compound	space group	system	theory	avg. 1NN radial relaxation around the defect (+ outward, − inward) [Å]	maximum change in position of a host atom [Å]
orthorhombic Zr2NbMoS8	Imm2, orthorhombic	neutral sulfur vacancy (V_S) (site 4 of 4), supercell of 24 atoms	r2SCAN+rVV10	0.137	0.477